Computed values

Meep, on r²SCAN predicts that kagome CoSn has a wire-grid extinction ratio (ER) at λ = 248 nm of 32.1 dB and a pass-axis transmittance of the wire grid at 248 nm of 47 %.
Meep, on r²SCAN gives Ag₆ZnIn₂ (P4₂/mnm, tetragonal) a wire-grid extinction ratio (ER) at λ = 248 nm of 11.0 dB and a pass-axis transmittance of the wire grid at 248 nm of 36 %.
Meep, on r²SCAN+U with the gap of HSE06 predicts that CuTaO₃ (R3̄, rhombohedral) has a wire-grid extinction ratio (ER) at λ = 248 nm of 9.4 dB and a pass-axis transmittance of the wire grid at 248 nm of 51 %.